DFT results

r²SCAN+U gives manganese metavanadate (MnV2O6) (C2/c) a CV,m at 50 K of 29.7 J/(mol K), a CV,m at 100 K of 76.5 J/(mol K), a CV,m at 200 K of 134.1 J/(mol K), a CV,m at 298 K of 164.7 J/(mol K), a CV,m at 600 K of 203.4 J/(mol K) and a CV,m at 1000 K of 216.0 J/(mol K).

r²SCAN predicts that Ho2MgGe2 (P4/mbm) has a ΔE_hull of 0.0 meV/atom, a DOS at the Fermi level of 0.25 per eV per atom, a bare Sommerfeld coefficient of 2.95 mJ/(mol K²) and a density of 7.59 g cm⁻³.